Calculated properties

With r²SCAN, we obtain for electron self-trapping in layered hexagonal MgMoN2 (remark: no self-trapped carrier was found) a polaron self-trapping energy of 0.00 eV. Calculations on a small hole polaron in ZnWN2 (space group P63/mmc) with r²SCAN (remark: no self-trapped carrier was found) yield a polaron self-trapping energy of 0.00 eV. With r²SCAN, we obtain for a small hole polaron in yttrium pentaphosphide (YP5) (space group P21/m) (remark: no self-trapped carrier was found) a polaron self-trapping energy of 0.00 eV. Calculations on electron self-trapping in Sc11Nb3O24 (space group P1) with r²SCAN yield a polaron self-trapping energy of 0.71 eV, a depth of the level below the bottom of the conduction band of 1.53 eV and a lattice distortion energy of 0.82 eV. With r²SCAN, we obtain for electron self-trapping in Y2OS2 (space group P21/c) a polaron self-trapping energy of 0.14 eV, a depth of the level below the bottom of the conduction band of 0.64 eV and a lattice distortion energy of 0.50 eV. Calculations on electron self-trapping in Al2GeSe (space group I-42d) with r²SCAN (remark: no self-trapped carrier was found) yield a polaron self-trapping energy of 0.00 eV. Calculations on a self-trapped electron in pseudocubic Si3P4 (space group P-43m) with r²SCAN (remark: no self-trapped carrier was found) yield a polaron self-trapping energy of 0.00 eV. Calculations on a small hole polaron in tungsten sulfoselenide (WSeS) (space group P-3m1) with r2SCAN+rVV10 (remark: no self-trapped carrier was found) yield a polaron self-trapping energy of 0.00 eV. Calculations on electron self-trapping in Cu2ZnSiTe2S2 (space group C2) with r²SCAN (remark: no self-trapped carrier was found) yield a polaron self-trapping energy of 0.00 eV. With r2SCAN+rVV10, we obtain for a self-trapped electron in CuTiPSe5 (space group P-1) (remark: no self-trapped carrier was found) a polaron self-trapping energy of 0.00 eV. Calculations on a self-trapped hole in rock-salt CaS (space group Fm-3m) with r²SCAN (remark: no self-trapped carrier was found) yield a polaron self-trapping energy of 0.00 eV. With r2SCAN+rVV10, we obtain for a self-trapped hole in Cu2CdSnTe3S (space group Cm) (remark: no self-trapped carrier was found) a polaron self-trapping energy of 0.00 eV. Calculations on a small hole polaron in FrSc(SeO4)2 (space group P-3) with r²SCAN yield a polaron self-trapping energy of 1.12 eV, a level position above the VBM of 2.66 eV and a lattice distortion energy of 1.54 eV. Calculations on electron self-trapping in C17H15CdNO6 (space group C2/c) with r2SCAN+rVV10 (remark: the carrier may be free) yield a polaron self-trapping energy of 0.28 eV, a depth of the level below the bottom of the conduction band of 0.57 eV and a lattice distortion energy of 0.29 eV. Calculations on a self-trapped electron in Mg2C3 (space group C2/m) with r²SCAN (remark: no self-trapped carrier was found) yield a polaron self-trapping energy of 0.00 eV. With r2SCAN+rVV10, we obtain for a small hole polaron in C6H4Ag2N8 (space group Pna21) a polaron self-trapping energy of 0.60 eV, a level position above the VBM of 1.36 eV, a lattice distortion energy of 0.76 eV and a hopping energy barrier E_hop of 0.28 eV. Calculations on electron self-trapping in PtIn6Ge2O9 (space group Fm-3m) with r²SCAN (remark: no self-trapped carrier was found) yield a polaron self-trapping energy of 0.00 eV. With r²SCAN, we obtain for a small hole polaron in ordered Sn0.875Ge0.125O2 (space group Immm) a polaron self-trapping energy of 0.26 eV, a level position above the VBM of 1.24 eV, a lattice distortion energy of 0.98 eV and a hopping energy barrier E_hop of 0.26 eV. With r2SCAN+rVV10, we obtain for electron self-trapping in ordered CdGe0.5Si0.5As2 (space group I-4) (remark: no self-trapped carrier was found) a polaron self-trapping energy of 0.00 eV. With r²SCAN, we obtain for a self-trapped electron in Mg2Mo3O8 (space group P63mc) a polaron self-trapping energy of 0.42 eV, a depth of the level below the bottom of the conduction band of 0.93 eV, a lattice distortion energy of 0.51 eV and a hopping energy barrier E_hop of 0.15 eV. With r²SCAN, we obtain for a small hole polaron in M-yttrium niobate a polaron self-trapping energy of 0.35 eV, a level position above the VBM of 1.26 eV and a lattice distortion energy of 0.91 eV. Calculations on a small hole polaron in DyAl3Cl12 (space group P3112) with r2SCAN+rVV10 yield a polaron self-trapping energy of 1.08 eV, a level position above the VBM of 2.55 eV and a lattice distortion energy of 1.47 eV. Calculations on a small hole polaron in Cu4SiP8 (space group I41/a) with r²SCAN (remark: no self-trapped carrier was found) yield a polaron self-trapping energy of 0.00 eV. Calculations on electron self-trapping in Mg2GaPN4 (space group Pmn21) with r²SCAN (remark: no self-trapped carrier was found) yield a polaron self-trapping energy of 0.00 eV.